{"formula": "La6N2Se3S", "sg": "C2/m", "xc": "r2SCAN", "average La Bader charge [e]": 1.59, "average N Bader charge [e]": -1.89, "average Se Bader charge [e]": -1.39, "average S Bader charge [e]": -1.59}
{"formula": "PdCuAu14", "sg": "P4/mmm", "xc": "r2SCAN", "R at λ = 450 nm [%]": 48, "R at λ = 550 nm [%]": 56, "R at λ = 633 nm [%]": 70, "R at λ = 650 nm [%]": 73}
{"formula": "Y3ZnGa3Ge2", "sg": "P-62m", "xc": "r2SCAN", "plasma frequency [eV]": 2.87, "square root of the mean-square Fermi velocity [×10⁵ m/s]": 4.44, "figure of merit ρ_0λ [×10⁻¹⁶ Ω m²]": 28.8, "plasma frequency along the direction where it is lowest [eV]": 2.76, "maximum plasma frequency [eV]": 2.93, "figure of merit ρλ along the optimal transport axis [×10⁻¹⁶ Ω m²]": 28.3}
{"formula": "BaSrPdAg", "sg": "Amm2", "case": "-2% (001) biaxial strain", "xc": "r2SCAN+SOC", "mean atomic volume [Å³/atom]": 30.7}
{"formula": "YSc4AlN6", "sg": "Pm", "case": "neutral point defect Al_Sc (site 2 of 4), 24-site supercell, all Δμ = 0 relative to the elemental phases", "xc": "r2SCAN", "ΔE_f [eV]": 2.18}
{"formula": "Co5Pt4", "sg": "I4/mmm", "xc": "r2SCAN", "Co 3d contribution to N(E_F) in states per eV per Co atom": 0.93, "Pt 5d contribution to N(E_F) in states per eV per Pt atom": 0.39}
{"formula": "AgRhSe2", "sg": "P6_3/mmc", "xc": "r2SCAN shifted to the HSE06 gap", "computed offset of the absorption onset above the band gap [eV]": 0.67, "direct absorption edge (α = 10 μm⁻¹) [eV]": 1.75, "α_direct at λ = 589 nm [per μm]": 20, "photovoltaic efficiency limit of a 0.5 μm film from direct optical transitions [%]": 14.7}
{"formula": "K3AgZn2F9", "sg": "P-3m1", "xc": "r2SCAN", "electronic DOS at the Fermi energy [per eV per atom]": 0.16}
{"formula": "Na3Mn2SbO6", "sg": "C2/m", "xc": "r2SCAN + spin-orbit coupling", "magnetocrystalline anisotropy constant [MJ/m³]": 0.091, "magnetocrystalline anisotropy (MCA) [meV per magnetic atom]": 0.040}
{"formula": "Hf2Se3Te", "sg": "Cm", "case": "neutral Cu interstitial, 36-atom cell", "xc": "rVV10", "DOS near E_F (about ±0.4 eV) [states/eV per atom]": 0.248}
{"formula": "Ba4LaZr3O12", "sg": "Im-3m", "xc": "r2SCAN", "net spin moment [μB/atom]": 0.05}
{"formula": "Tl3Cr2Cl7", "sg": "I4/mmm", "xc": "HSE06", "maximum absolute site-projected moment within Cr spheres [Bohr magnetons]": 3.54}